First-principles data

DFT-r2SCAN predicts that orthorhombic CuY₂Ge₆ (space group Amm2) (ε_[010] = -2%, uniaxial) has a longest Ge bond length in the first coordination shell of 2.491 angstrom and a mean lateral strain ε_lat of 0.478 %.

DFT-r2SCAN gives monoclinic Ti₃Zr₂Ge₄ (space group P2₁/c) (+0.8% equibiaxial strain in (001)) a longest Ge bond length in the first coordination shell of 2.989 angstrom and an ε⊥ (normal to the (001) plane) of -0.409 %.